DFT results

compound, symmetry, functional, remark, result
rhombohedral perovskite LaCuO₃, -, PBEsol+DMFT, -, electronic heat capacity coefficient 3.675 mJ/(mol K²)
Ba3SiO5, I4/mcm, "r2SCAN, harmonic", -, "upper edge divided by lower edge of the lowest-frequency gap in the r2SCAN phonon spectrum (set to 1 without a gap) 1.16; zero-point energy (r2SCAN) 57.2 meV/atom; vib. entropy (298 K, r2SCAN) 248.4 J/(mol K)"
SrSc₂S₄, No. 62, r²SCAN, -, vib. entropy (50 K) 12.6 J/(mol K); vib. entropy (100 K) 53.2 J/(mol K); vib. entropy (200 K) 135.8 J/(mol K); vib. entropy (298 K) 196.0 J/(mol K); vib. entropy (600 K) 312.2 J/(mol K); vib. entropy (1000 K) 400.4 J/(mol K)
Zr₀.₅₃Sr₀.₄₇O₁.₁₇N₀.₂₄ glass, -, r2SCAN+rVV10, a learned potential made the glass, vibrational contribution to the entropy at 300 K 2.77 k_B per atom; zero-point energy per atom 58.7 meV/atom